First-principles data

At the r²SCAN+rVV10 level, ordered Ca₂Sb₀.₅As₀.₅ [I4mm] shows a density of 3.42 g/cm³, an energy above competing phases of 44 meV/atom and a cohesive energy of 3.55 eV/atom.
According to r2SCAN meta-GGA, BiK₃O₄ [P2/c] has a density of 4.69 g/cm³, an energy above competing phases of -43 meV/atom and a cohesive energy of 3.45 eV/atom.
At the r²SCAN+rVV10 level, Al₅LiSb₄Te₂ [Cm] shows a density of 4.19 g/cm³, an energy above competing phases of 41 meV/atom and a cohesive energy of 3.44 eV/atom.
At the r2SCAN meta-GGA level, Tc2FeAl [P4/mmm] shows a density of 8.61 g/cm³, an energy above competing phases of 170 meV/atom, a cohesive energy of 5.37 eV/atom and a states at Fermi level of 0.52 per eV per atom.
According to r2SCAN meta-GGA, MnCu₂Te₃ [Imm2] has a density of 5.87 g/cm³, an energy above competing phases of 61 meV/atom, a cohesive energy of 3.17 eV/atom and a states at Fermi level of 0.56 per eV per atom.
According to r2SCAN meta-GGA, amorphous Cu69Hf31 (remark: a learned potential made the glass) has a density of 11.2 g/cm³.
At the r2SCAN meta-GGA level, Nb₂ScSe [P4/nmm] shows a density of 6.41 g/cm³, a cohesive energy of 5.59 eV/atom and a states at Fermi level of 0.878 per eV per atom.
According to r²SCAN+rVV10, In₂ZnO₂F₄ [P4₂/mnm] has a density of 5.86 g/cm³, an energy above competing phases of 92 meV/atom and a cohesive energy of 4.15 eV/atom.
At the r2SCAN meta-GGA level, Hf₂NS [P6₃/mmc] shows a density of 11.65 g/cm³, a cohesive energy of 6.76 eV/atom and a states at Fermi level of 0.39 per eV per atom.
At the vdW-DF-cx level, ScAsO3 [R-3] shows a density of 3.82 g/cm³ and an energy above competing phases of 59 meV/atom.
According to r²SCAN+D4, TeSO₆ [C2/m] has a density of 4.18 g/cm³ and an energy above competing phases of 46 meV/atom.
According to r²SCAN+rVV10, melt-quenched amorphous Ge-Se-As-Te (31 at.% Se, 26 at.% As and 9 at.% Te, balance Ge) (remark: a learned potential made the glass) has a density of 4.84 g/cm³.
According to r²SCAN+rVV10, BiSb₂Se₅ [P2/c] has a density of 6.30 g/cm³, an energy above competing phases of 28 meV/atom, a cohesive energy of 3.00 eV/atom and a states at Fermi level of 0.02 per eV per atom.
At the r²SCAN+rVV10 level, melt-quenched amorphous zinc gallium germanium oxide (Zn₀.₄₂Ga₀.₂₉Ge₀.₂₉O₁.₄₃₅) (remark: a learned potential made the glass) shows a density of 5.11 g/cm³.
At the r²SCAN+rVV10 level, melt-quenched amorphous Te-In-As (20 at.% In and 8 at.% As, balance Te) (remark: a learned potential made the glass) shows a density of 5.72 g/cm³.
According to DFT (PBEsol), PtRh₂ScB [P4/mmm] has a density of 10.95 g/cm³, a mean distance to the nearest neighbour of 2.223 Å, a lattice constant a of 4.105 Å, a lattice constant c of 4.111 Å and a mean distance from the Pt site to its 2 nearest neighbours of 2.055 Å.
According to r2SCAN meta-GGA, amorphous Mg70Ga20Zn10 (remark: a learned potential made the glass) has a density of 3.05 g/cm³.
According to r2SCAN meta-GGA, Ga₂MgSiN₄ [R-3] has a density of 3.16 g/cm³ and a cohesive energy of 4.61 eV/atom.
At the r²SCAN+rVV10 level, amorphous Si54Ca46 oxide (remark: a learned potential made the glass) shows a density of 2.786 g/cm³, a Young's modulus of 73.385 GPa, a mean coordination of the cations of 5.004, a mean bond length of 2.060 Å and a formation energy of -3.200 eV/atom.
According to r2SCAN meta-GGA, MnW₈Ti [R-3m] has a density of 16.74 g/cm³, an energy above competing phases of 73 meV/atom, a cohesive energy of 7.15 eV/atom and a states at Fermi level of 0.52 per eV per atom.
According to r²SCAN+rVV10, chalcopyrite AgInS2 [I-42d] has a density of 4.91 g/cm³, an energy above competing phases of -10 meV/atom and a cohesive energy of 3.55 eV/atom. In experiments on it, the density is 5 g/cm³ (chalcopyrite, X-ray).
According to r²SCAN+D4, Pt₂S₃ [Cmmm] has a density of 8.82 g/cm³, an energy above competing phases of 192 meV/atom and a states at Fermi level of 0.32 per eV per atom.
According to r2SCAN meta-GGA, CoCeB₄ [Pbam] has a density of 6.71 g/cm³, an energy above competing phases of 70 meV/atom, a cohesive energy of 6.10 eV/atom and a states at Fermi level of 0.22 per eV per atom.
At the a learned potential level, amorphous Mg44Al29Si27 oxide shows a density of 2.739 g/cm³, a number density of 81.730 atoms/nm³ and a mean coordination of the cations of 4.409.
According to r2SCAN meta-GGA, Pd₅Mg₂Sb [Pbam] has a density of 9.15 g/cm³, an energy above competing phases of -56 meV/atom, a cohesive energy of 3.95 eV/atom and a states at Fermi level of 0.39 per eV per atom.
At the r2SCAN meta-GGA level, skutterudite IrP₃ shows a density of 7.28 g/cm³, an energy above competing phases of -125 meV/atom and a cohesive energy of 5.07 eV/atom. In experiments on IrP3 (Im-3), the density is 7.36 g/cm³ (skutterudite).
According to r²SCAN+rVV10, InGa3Hf6N6Cl6 [P-3] has a density of 6.85 g/cm³, an energy above competing phases of 73 meV/atom, a cohesive energy of 5.75 eV/atom and a states at Fermi level of 0.11 per eV per atom.
At the r²SCAN+rVV10 level, melt-quenched amorphous hafnium aluminum zirconium yttrium oxide (Hf₀.₄₃Al₀.₂₆Zr₀.₂₆Y₀.₀₅O₁.₈₄₅) (remark: a learned potential made the glass) shows a density of 6.799 g/cm³, a Young's modulus of 143 GPa, a mean coordination of the cations of 6.00, a mean bond length of 2.068 Å and a formation energy of -3.59 eV/atom.
According to r2SCAN meta-GGA, Zr3SnO8 [P1] has a density of 6.07 g/cm³ and a cohesive energy of 6.83 eV/atom.
According to r²SCAN+rVV10, AlLaSiS₅ [P2₁/c] has a density of 3.42 g/cm³, an energy above competing phases of 23 meV/atom and a cohesive energy of 5.01 eV/atom.
According to r2SCAN meta-GGA, MgAgCl3 [P-31m] has a density of 3.447 g/cm³, a mean distance to the nearest neighbour of 2.496 Å, a lattice constant a of 6.604 Å, a lattice constant c of 6.084 Å and a shortest distance from Ag to another atom of 2.492 Å.
At the r2SCAN meta-GGA level, Nb₆Mg₃O₁₁ [P-3m1] shows a density of 5.66 g/cm³, an energy above competing phases of -18 meV/atom and a cohesive energy of 6.43 eV/atom.